At the DFT (r2SCAN) level, LiIn5P4Te2 in R3m shows a cell volume (hexagonal axes) of 1005 Å³, a number of formula units Z of 3 and a volume per atom of 27.91 Å³.
According to DFT (r2SCAN), Ti6MoCu in I4/mmm has a cell volume of 257.0 Å³ and a number of formula units Z of 2.
At the revTPSS level, rock-salt indium(III) phosphide in Fm-3m shows a cell volume of 164.6 Å³ and a number of atoms in the cell of 8.
According to DFT (r2SCAN), monoclinic LiPrO<sub>2</sub> in P2<sub>1</sub>/c has a cell volume (16 atoms) of 202.7 Å³.
According to MACE-MPA-0 (machine-learned potential), monoclinic YNbS<sub>4</sub> in C2/c has a cell volume (Z = 4) of 528.1 Å³.
According to MACE-MPA-0+D3(BJ) (machine-learned potential), Sn2TeSe6 in P-31m has a cell volume of 237.5 Å³ and a number of atoms in the cell of 9.
According to DFT (r2SCAN), triclinic Sr<sub>2</sub>Sc<sub>2</sub>Se<sub>5</sub> in P-1 has a cell volume (Z = 4) of 954.4 Å³.
According to DFT (r2SCAN), Zr5Ta3N4 in P4mm has a cell volume of 174.8 Å³ and a number of formula units Z of 1.
At the DFT (r2SCAN) level, monoclinic FeSiB in C2/m shows a cell volume of 119.8 Å³ and a number of atoms in the cell of 12.
At the DFT (r2SCAN) level, tetragonal VCu<sub>2</sub> in P4/nmm shows a cell volume (Z = 2) of 72.30 Å³.
According to revPBE, orthorhombic GeHfO<sub>4</sub> in Cmmm has a cell volume of 139.7 Å³ and a number of formula units Z of 2.
According to MACE-MPA-0 (machine-learned potential), tetragonal Sr<sub>3</sub>Sc<sub>2</sub>O<sub>7</sub> in I4/mmm has a cell volume (24 atoms) of 356.0 Å³ and a volume per atom of 14.83 Å³.
According to MACE-MPA-0 (machine-learned potential), half-Heusler LiMgP in F-43m has a cell volume of 214.8 Å³ and a number of formula units Z of 4.
According to SevenNet-0 (machine-learned potential), tetragonal NbIr<sub>2</sub>Co in P4/mmm has a cell volume of 56.96 Å³ and a number of formula units Z of 1.
At the PET-OMat-S (machine-learned potential) level, monoclinic ScIn<sub>2</sub>Al<sub>2</sub>GaN<sub>6</sub> in Cm shows a cell volume of 316.1 Å³ and a number of formula units Z of 2.
At the DFT (r2SCAN) level, rhombohedral In<sub>8</sub>Al(AsF<sub>6</sub>)<sub>7</sub>F<sub>6</sub> in R-3 shows a cell volume (hexagonal axes, 192 atoms) of 2834 Å³.
At the r2SCAN+U level, monoclinic NiTaO<sub>4</sub> in P2<sub>1</sub>/c shows a cell volume (12 atoms) of 129.0 Å³ and a volume per atom of 10.75 Å³.
According to DFT (LDA), 1T-hafnium(IV) selenide has a cell volume (Z = 1) of 70.03 Å³.
According to DFT-PBEsol, tetragonal Rb<sub>2</sub>NbO<sub>3</sub>F in I4mm has a cell volume (Z = 2) of 228.9 Å³.
At the DFT (r2SCAN) level, orthorhombic La<sub>3</sub>Ni<sub>6</sub>Zn<sub>5</sub> in Immm shows a cell volume of 472.1 Å³, a number of atoms in the cell of 28 and a volume per atom of 16.86 Å³.
At the PET-MAD-S 1.6 (machine-learned potential) level, monoclinic Cs<sub>2</sub>H<sub>2</sub>STe in Pm shows a cell volume (6 atoms) of 212.1 Å³.
According to MACE-MPA-0 (machine-learned potential), tetragonal Ba<sub>2</sub>CoAgN in P4/mmm has a cell volume of 124.5 Å³, a number of atoms in the cell of 5 and a volume per atom of 24.90 Å³.
At the hybrid DFT (HSE06) level, orthorhombic CsRbZnPb in Pnma shows a cell volume (Z = 4) of 704.5 Å³ and a volume per atom of 44.03 Å³.
At the DFT-PBEsol level, orthorhombic Ag<sub>2</sub>SnTe<sub>3</sub> in Fdd2 shows a cell volume (Z = 16) of 3107 Å³.
At the PET-OMAD-S (machine-learned potential) level, Sc2TaBiN4 in P-6m2 shows a cell volume of 95.94 Å³, a number of atoms in the cell of 8 and a volume per atom of 11.99 Å³.
At the DFT-PBE level, zinc-blende GaP in F-43m shows a cell volume of 166.7 Å³, a number of atoms in the cell of 8 and a volume per atom of 20.84 Å³.
According to DFT-PBEsol, tetragonal CsAgHgSe<sub>2</sub> in I-4m2 (remark: doubtful: it relaxed to a cell whose proportions differ from the given one's by over 8%) has a cell volume of 277.5 Å³ and a number of formula units Z of 2.
According to WC, HgYAuGa in F-43m has a cell volume (16 atoms) of 323.0 Å³.
According to DFT (r2SCAN), monoclinic Ba(OH)<sub>2</sub>·3H<sub>2</sub>O in Pm has a cell volume (14 atoms) of 113.1 Å³.
At the DFT (r2SCAN) level, tetragonal Zr<sub>2</sub>CuSb<sub>3</sub> in P-4m2 shows a cell volume of 133.1 Å³ and a number of formula units Z of 1.
At the hybrid DFT (HSE06) level, orthorhombic TaWRu<sub>3</sub> in Cmcm shows a cell volume of 302.7 Å³ and a number of atoms in the cell of 20.
According to DFT (r2SCAN), monoclinic ScSe<sub>2</sub> in C2/m has a cell volume (Z = 4) of 293.4 Å³ and a volume per atom of 24.45 Å³.